Calculated properties

| Compound | Space group | Theory | Result | lab value |
|---|---|---|---|---|
| orthorhombic Sr3Ni4As4 (strontium nickel arsenide) | Immm | DFT-r2SCAN | energy above the convex hull 42 meV per atom; cohesive energy E_c 4.01 eV per atom; N(E_F) 0.61 per eV per atom; bare Sommerfeld coefficient 15.9 mJ/(mol K²); volumetric mass density 6.21 g/cm3 | - |
| cubic MgYPd2 intermetallic | Fm-3m | PET-OMAD-S (machine-learned potential) | minimum optical phonon frequency ω_min at the Γ point (imaginary modes negative) 85.20 cm^-1; orientation-averaged linear thermal expansion coefficient α_L(300 K) 15.47 ppm/K; mode-averaged Grüneisen parameter at T = 300 K 2.021; isobaric heat capacity at 300 K 98.40 J/(mol K); S_298.15 159.80 J/(mol K) | - |
| tetragonal Sr2Pd4ZnSb3 (strontium palladium zinc antimonide) | P-4m2 | DFT-r2SCAN | energy above the convex hull 20 meV per atom; cohesive energy E_c 3.73 eV per atom; N(E_F) 0.40 per eV per atom; bare Sommerfeld coefficient 9.5 mJ/(mol K²); volumetric mass density 7.65 g/cm3; ΔE_f with SOC -0.812 eV per atom | - |
| cubic Ru4HfSi3 (ruthenium hafnium silicide) | Im-3m | DFT-PBEsol | orientation-averaged linear thermal expansion coefficient α_L(300 K) 9.586 ppm/K; mode-averaged Grüneisen parameter at T = 300 K 2.659; isobaric heat capacity at 300 K 184.88 J/(mol K); S_298.15 219.12 J/(mol K) | - |
| monoclinic W2Si3O12 | C2/c | a learned potential, harmonic, at constant volume, without any electrons' part, on a structure that the potential relaxed and DFT didn't | harmonic phonon heat capacity at 298 K calculated with a machine-learned potential 270 J/(mol K) | - |
| ZnIrAsO6 | P-31c | DFT-r2SCAN | energy above the convex hull 70 meV per atom; cohesive energy E_c 4.32 eV per atom; N(E_F) 0.09 per eV per atom; bare Sommerfeld coefficient 1.89 mJ/(mol K²); volumetric mass density 7.54 g/cm3; ΔE_f with SOC -1.165 eV per atom | - |
| trigonal NbCrGaC (niobium chromium gallium carbide) | P-3m1 | DFT-r2SCAN | energy above the convex hull 55 meV per atom; cohesive energy E_c 5.42 eV per atom; N(E_F) 0.38 per eV per atom; bare Sommerfeld coefficient 3.60 mJ/(mol K²); volumetric mass density 7.02 g/cm3 | - |
| Nb3AlC | Cmcm | DFT-r2SCAN | energy above the convex hull 5 meV per atom; cohesive energy E_c 6.62 eV per atom; N(E_F) 0.41 per eV per atom; bare Sommerfeld coefficient 4.80 mJ/(mol K²); volumetric mass density 7.01 g/cm3 | - |
| ScHf2 | C2/c | DFT-r2SCAN | energy above the convex hull 9 meV per atom; cohesive energy E_c 5.58 eV per atom; N(E_F) 0.79 per eV per atom; bare Sommerfeld coefficient 5.58 mJ/(mol K²); volumetric mass density 9.75 g/cm3; ΔE_f with SOC 0.003 eV per atom | - |
| LuNiAl | P-62m | DFT-r2SCAN | energy above the convex hull 11 meV per atom; cohesive energy E_c 4.82 eV per atom; N(E_F) 0.66 per eV per atom; bare Sommerfeld coefficient 4.68 mJ/(mol K²); volumetric mass density 8.49 g/cm3 | Sommerfeld coefficient = 6.39 mJ/(mol K²) (heat capacity) |
| tetragonal Y2Co3RuGe4 (yttrium cobalt ruthenium germanide) | P-4m2 | PBEsol+DMFT | Sommerfeld constant 30.43 mJ/(mol K²) | - |
| MgTaPd6 | P4/mmm | DFT-r2SCAN | energy above the convex hull 8 meV per atom; cohesive energy E_c 4.83 eV per atom; N(E_F) 0.36 per eV per atom; bare Sommerfeld coefficient 6.80 mJ/(mol K²); volumetric mass density 11.53 g/cm3; ΔE_f with SOC -0.547 eV per atom | - |